{"compound": "C15b Laves phase CaMgNi₄", "method": "PBE", "magnetic moment per formula unit [μB]": 0.00}
{"compound": "FeNaO₃Zn", "space_group": "Cc", "method": "r²SCAN", "magnetic moment per formula unit [μB]": 0.00}
{"compound": "Ag₂CoCu₃", "space_group": "P-3m1", "method": "GAM", "remark": "another spin order may be lower", "magnetic moment per formula unit [μB]": 1.70}
{"compound": "Mn2V3AlS8", "space_group": "R-3m", "method": "LDA", "remark": "another spin order may be lower", "magnetic moment per formula unit [μB]": 3.96}